DFT results

[r²SCAN] Ti6Mo2Al3Co [Cmmm]: unit cell volume = 374.4 Å³, number of atoms in the cell = 24, volume per atom = 15.60 Å³
[r2SCAN+U] Mn2VO4 [Cm]: cell volume = 314.2 Å³, number of formula units Z = 4
[MS0] V6CoRh [Pm-3]: unit cell volume = 102.7 Å³, number of formula units Z = 1
[r²SCAN] Sn5Te6 [R-3m]: volume of the unit cell (hexagonal axes, 33 atoms) = 1080 Å³